Computed values

Task: estimate the PET-OMat-S (machine-learned potential) result for the Ta-Nb-Ni compound Ta2Nb2Ni5 [Immm, no. 71].
Answer: shear modulus (Hill average) 53.34 GPa, Young's modulus (Hill average) 146.5 GPa, Poisson's ratio (Hill average) 0.373, longitudinal speed of sound in a polycrystal 4.884 km/s, transverse speed of sound in a polycrystal 2.195 km/s and elastic Debye temperature 305.7 K